Calculated properties

Task: estimate the r2SCAN meta-GGA result for Y<sub>2</sub>ScN<sub>3</sub> (P-3m1, trigonal).
Answer: unit-cell volume (Z = 1) 81.36 Å³

Q: What does DFT-LDA give for Al3SbS4Se2 (Cm)?
A: The unit cell volume (20 atoms) is 487.8 Å³ and the volume per atom is 24.39 Å³.